Simulation summary

Sr3La2Co4FeO15 (P1) by r2SCAN+U => D_calc 6.27 g cm⁻³
SZn (No. 156) by r2SCAN meta-GGA => band center of the strongest IR absorption 274 1/cm, integrated intensity of the strongest infrared absorption band 297 km/mol, total IR intensity 533 km/mol, frequency of the highest polar LO mode 343 1/cm [experiment: SZn (phase not stated): zone-centre LO phonon = 10.47 THz]
Co3HSi (No. 221) by HSE06 hybrid DFT => computed band gap Eg 0.00 eV
monoclinic Cu2S3Si, free carriers (electrons) by HSE06 + spin-orbit coupling => 300 K Seebeck coefficient when doped to 1e+18 carriers per cubic centimeter -557 uV/K, 300 K Seebeck coefficient when doped to 1e+19 carriers per cubic centimeter -361 uV/K, 300 K Seebeck coefficient when doped to 1e+20 carriers per cubic centimeter -181 uV/K, 300 K Seebeck coefficient when doped to 1e+21 carriers per cubic centimeter -53 uV/K
Cu15PtZn4 (No. 123) by r2SCAN meta-GGA => DOS at EF 0.28 per eV per atom
Nb3Ta5 (No. 123) by r2SCAN meta-GGA => wavelength of the dip in reflectivity 570 nm, reflectance at the dip 41 %
Na3O3Sb (No. 217) by r2SCAN shifted to the HSE06 gap => direct-transition absorption onset at α = 10 × 10⁴ cm⁻¹ 4.12 eV, direct contribution to the absorption coefficient at 589 nm 0.00 per μm, ideal solar cell efficiency η (thickness L = 0.5 μm, direct absorption) 0.0 %
Al2BGaSb4 (No. 38) by r2SCAN meta-GGA => D_calc 4.891 g cm⁻³, average nearest-neighbor distance 2.488 Å, lattice parameter along the a axis 4.189 Å, b 8.405 Å, c 11.99 Å, average distance from the Sb site to its first coordination shell 2.543 Å
beta-B3Si, point defect In_Si, Wyckoff site 8h, x = 0, y = 0.15, z = 0.0, growth conditions giving the lowest defect formation energy by r2SCAN with HSE06 band edges => ΔEf(q = +1) with the Fermi energy at the VBM 1.14 eV, ΔEf(q = 0) with the Fermi energy at the VBM 1.92 eV, ΔEf(q = -1) with the Fermi energy at the VBM 3.41 eV
Bi2BrO4Sm (No. 123), calculated at 300 K by r2SCAN meta-GGA => frequency below which phonons contribute 50% of κL 54 1/cm, frequency below which phonons contribute 90% of κL 263 1/cm
CoLaNiP2 (No. 119) by r2SCAN meta-GGA => local magnetic moment on La 0.03 μB, local magnetic moment on Co 1.20 μB, local magnetic moment on Ni 0.38 μB, local magnetic moment on P 0.04 μB
RhAl0.25Mn0.75 (Pm-3m), random alloy by r2SCAN meta-GGA => formation energy from the elements -0.62 eV atom⁻¹
La2Pd (No. 166) by DFT (PBEsol) => N(E) within ~0.2 eV of EF 1.235 states/eV per atom, mean Fermi velocity ⟨vF⟩ 3.620 10⁵ m/s
double perovskite La2MgO6Sn, free carriers (electrons) by HSE06 + spin-orbit coupling => 900 K Seebeck coefficient when doped to 1e+18 carriers per cubic centimeter -556 uV/K, 900 K Seebeck coefficient when doped to 1e+19 carriers per cubic centimeter -359 uV/K, 900 K Seebeck coefficient when doped to 1e+20 carriers per cubic centimeter -172 uV/K
RaBrCl (Pnma) by r2SCAN+rVV10 => mean atomic volume 33.1 Å3/atom
GaSc2Sn (No. 11) by r2SCAN meta-GGA => ħω_p 3.48 eV, Fermi velocity vF (rms) 3.89 ×10⁵ m/s, ρ0 × λ 16.5 ×10⁻¹⁶ Ω m², minimum plasma energy ħω_p 2.34 eV, maximum Drude plasma frequency 4.70 eV, product of bulk resistivity and mean free path (ρ0λ) along the optimal axis 9.04 ×10⁻¹⁶ Ω m²
MgPt9Sb2 (No. 123) by r2SCAN meta-GGA (remark: metallic, and in good metals electrons carry most of the heat) => bulk/shear modulus ratio 3.79, longitudinal sound velocity 4.00 km s⁻¹, shear sound velocity 1.77 km s⁻¹, vm 2.00 km s⁻¹, Debye temperature θD 235 K, minimum lattice thermal conductivity κ_min 0.66 W/m-K
ScAg4 on 6H-SiC(000-1) by r2SCAN with HSE06 band edges (remark: this method failed its lab check) => electron Schottky barrier 0.98 eV, hole Schottky barrier 1.93 eV
CH/PtTeSe bilayer by HSE06 with r2SCAN's spin-orbit shift => computed band gap of PtTeSe 1.13 eV, computed band gap of CH 4.32 eV
AgPd6W (No. 123) by r2SCAN meta-GGA => avg. Bader vol. (W) 13.7 Å3, avg. Bader vol. (Pd) 15.3 Å3, avg. Bader vol. (Ag) 15.5 Å3
HgMgTe2 (No. 115), (001) in-plane biaxial strain of -0.5% by B3LYP+SOC => softest optical mode frequency at q = 0 (negative if unstable) 36.33 1/cm
milotaite (PdSbSe) by r2SCAN meta-GGA => square root of the per-axis mean-square displacement (MSD) of Pd at 298 K 0.084 Å, square root of the per-axis mean-square displacement (MSD) of Sb at 298 K 0.086 Å, square root of the per-axis mean-square displacement (MSD) of Se at 298 K 0.089 Å
Fe3PW2(10-10) surface (No. 194), 12.3 Å slab by PBEsol+DMFT => max. long-lived d moment (PM state) 1.784 μB, largest instantaneous d-shell moment m_inst 2.324 μB, quasiparticle mass enhancement factor m*/mb 2.161
beta-OPPrZn (No. 166) by r2SCAN meta-GGA => mean Bader effective charge QB of Pr 2.07 e, mean Bader effective charge QB of Zn 0.66 e, mean Bader effective charge QB of P -1.31 e, mean Bader effective charge QB of O -1.41 e